{"formula": "BaSrHf2O6", "sg": "I-42m", "xc": "DFT (PBEsol)", "cell volume V [Å³]": 278.2, "number of formula units Z": 2, "volume per atom [Å³]": 13.91}
{"formula": "MoReSe4", "sg": "P-6m2", "xc": "PBE+D3(BJ)", "cell volume V (6 atoms) [Å³]": 115.8, "volume per atom [Å³]": 19.31}
{"formula": "Sn2PbO6", "sg": "Cm", "xc": "HSE06 hybrid DFT", "cell volume V (18 atoms) [Å³]": 239.7, "volume per atom [Å³]": 13.32}
{"formula": "CoRuAl2", "sg": "P4/mmm", "xc": "DFT (PBEsol)", "unit-cell volume (Z = 1) [Å³]": 49.16}
{"formula": "ScIn2Al3N6", "sg": "Cm", "xc": "PET-OMat-S (machine-learned potential)", "unit cell volume (Z = 2) [Å³]": 311.0}
{"formula": "ZnInAlSnN4", "sg": "Pc", "xc": "r2SCAN+rVV10", "unit-cell volume (16 atoms) [Å³]": 208.0, "volume per atom [Å³]": 13.00}
{"formula": "hexagonal gallium mononitride", "xc": "GFN1-xTB (tight binding)", "unit cell volume [Å³]": 51.84, "number of formula units Z": 2}
{"formula": "NiS3O9", "sg": "Cc", "xc": "r2SCAN+U", "unit cell volume (52 atoms) [Å³]": 722.8}
{"formula": "TiWO5", "sg": "Pmn2_1", "xc": "DFT (PBEsol)", "unit-cell volume (Z = 2) [Å³]": 182.9}
{"formula": "MgZn4Te5", "sg": "I-4m2", "xc": "PBE0-1/3+SOC", "unit cell volume [Å³]": 594.1, "number of formula units Z": 2}
{"formula": "BeSc2P2S", "sg": "P-6m2", "xc": "r2SCAN meta-GGA", "cell volume V [Å³]": 128.0, "number of formula units Z": 1, "volume per atom [Å³]": 21.34}
{"formula": "Mo6As5P", "sg": "P-62m", "xc": "rev-vdW-DF2", "conventional cell volume (Z = 1) [Å³]": 191.1, "volume per atom [Å³]": 15.92}
{"formula": "LaPd2Si2", "sg": "I4/mmm", "xc": "DFT (PBEsol)", "conventional cell volume (Z = 2) [Å³]": 178.3}
{"formula": "MoSn3S6Se2", "sg": "C2/m", "xc": "r2SCAN meta-GGA", "conventional cell volume [Å³]": 577.8, "number of formula units Z": 2}
{"formula": "InAl2PAs2", "sg": "Imm2", "xc": "DFT (PBE)", "unit cell volume (Z = 2) [Å³]": 292.5}
{"formula": "ferroelectric lithium metaniobate", "sg": "R3c", "xc": "HSE06 hybrid DFT", "volume of the unit cell (hexagonal axes, 30 atoms) [Å³]": 315.9}
{"formula": "Tc5Pt3B", "sg": "Cm", "xc": "r2SCAN meta-GGA", "conventional cell volume (18 atoms) [Å³]": 247.9}
{"formula": "Sc3Al2N5", "sg": "I4/mmm", "xc": "DFT (PBE)", "unit cell volume (20 atoms) [Å³]": 208.4}
{"formula": "Pt4Se3S", "sg": "P-1", "xc": "DFT (PBEsol)", "volume of the unit cell [Å³]": 300.1, "number of formula units Z": 2}
{"formula": "La2PtIn", "sg": "Fm-3m", "xc": "DFT (PBE)", "unit cell volume [Å³]": 446.2, "number of formula units Z": 4}
{"formula": "MnBi2", "sg": "Pnnm", "xc": "vdW-DF2", "remark": "not the ground state; doubtful: it relaxed to a cell whose proportions differ from the given one's by over 8%", "unit-cell volume [Å³]": 183.5, "number of atoms in the cell": 6}
{"formula": "CaSnTe2", "sg": "P4/mmm", "xc": "PET-MAD-S 1.6 (machine-learned potential)", "volume of the conventional unit cell [Å³]": 129.4, "number of atoms in the cell": 4}
{"formula": "KTP-type RTA", "xc": "r2SCAN+D4", "unit cell volume [Å³]": 948.5, "number of atoms in the cell": 64}
{"formula": "CsGaH3", "sg": "P-3m1", "xc": "r2SCAN meta-GGA", "cell volume V [Å³]": 216.6, "number of atoms in the cell": 10}